Computed values

RbAu(IO3)4 (C2) (at 300 K) was studied in r²SCAN, where its phonon frequency at 50% of cumulative κ_lat (grain size 100 nm) equals 33 1/cm and its phonon frequency at 90% of cumulative κ_lat (grain size 100 nm) equals 220 1/cm.

Within GGA-PBEsol, NbMoRuC (P-6m2) is found to have a near-Fermi-level density of states (DOS, window half-width ≈ 0.2 eV) of 0.590 states/eV per atom, a Voigt–Reuss–Hill shear modulus of 118.6 GPa, a Hill-averaged Young's modulus of 311.3 GPa, an elastic stiffness constant C11 of 465.9 GPa, an elastic stiffness constant C12 of 162.4 GPa and an elastic stiffness constant C13 of 185.9 GPa.

Within r²SCAN, Y3ZrN4 (Cmmm) is found to have a formation enthalpy of -1.97 eV atom⁻¹.

Within r²SCAN, Cu4Ag (P4/nmm) is found to have an average QTAIM atomic volume of Cu of 11.8 Å³ and an average QTAIM atomic volume of Ag of 16.2 Å³.

wurtzite-derived Zn2PN3 was studied in HSE06+D3, where its theoretical smallest direct band-gap energy E_g,dir equals 5.15 eV.

Within r²SCAN, NiRh2Pd (P4/mmm) is found to have an unscreened free-electron (Drude) plasma energy of 7.19 eV, a lowest bare plasma energy over all polarisations of 6.64 eV, a lowest plasmon frequency of 8.32 eV, a plasmonic quality factor −ε_1/ε_2 at 633 nm of 0.82, a solar absorptance of an opaque sample of 23 % and a visible light transmittance of a 10 nm film of 15 %.

Hole carriers in Mg2NF (I41/amd) was studied in HSE06 + spin-orbit coupling, where its thermopower at 300 K for a doping level of 1e+18 cm⁻³ equals 702 μV K⁻¹, its thermopower at 300 K for a doping level of 1e+19 cm⁻³ equals 504 μV K⁻¹, its thermopower at 300 K for a doping level of 1e+20 cm⁻³ equals 306 μV K⁻¹ and its thermopower at 300 K for a doping level of 1e+21 cm⁻³ equals 117 μV K⁻¹.

a film of monoclinic Y2MoO6(010) on rhombohedral Ga2O3(01-12) was studied in r²SCAN+rVV10, where its work of separation per unit area equals 2.16 J m-2, its shortest distance across the interface equals 1.83 Å and its interface dipole equals 0.41 eV.

NiPtRhO6 (P-31c) was studied in HSE, where its theoretical electronic band gap equals 0.00 eV.

Sr2Ag2SiGe (P4mm) was studied in r²SCAN (remark: doubtful), where its unscreened plasma energy averaged over polarisation directions equals 3.664 eV, its basal-plane Drude plasma energy ħω_p equals 4.328 eV, its product of resistivity and electron mean free path, averaged over directions equals 18.21 10⁻¹⁶ Ω m², its product of resistivity and electron mean free path in the ab plane equals 13.11 10⁻¹⁶ Ω m² and its product of resistivity and electron mean free path along the c direction equals 82.30 10⁻¹⁶ Ω m².

Within HSE, TiSeO (P31) (with the lattice vectors of GeSeO) is found to have a CBM effective mass of 2.87 m_e.

Within r²SCAN+rVV10, Cs4RbBiNbO3 (Pnnm) is found to have a net magnetization of 0.00 Bohr magnetons per atom.

Within HSE, KAuCl2 (P63/mmc) (remark: without LO-TO splitting) is found to have an ω_max(Γ) of 352 1/cm.

Within PET-OMat-S (machine-learned potential), NbW2Mo3Co7 (R3m) (-3.6% biaxial strain in the (0001) plane) is found to have a mean atomic volume of 12.3 Å^3/atom.

Within r²SCAN, KTlO2 (R-3m) (300 K) is found to have a third- to second-order force ratio F_3/F_2 in percent at classical thermal displacements of 23, a four-phonon scattering as a percentage of all scattering of heat-carrying phonons of 7 and a coherences' conductivity κ_C as a percentage of total lattice thermal conductivity of 5.

Within r²SCAN, Fe6CoIr (P4/mmm) is found to have a ρλ figure of merit along the worst transport axis of 13.2 ×10⁻¹⁶ Ω m² and a spin polarization P of the electric current of 45 %.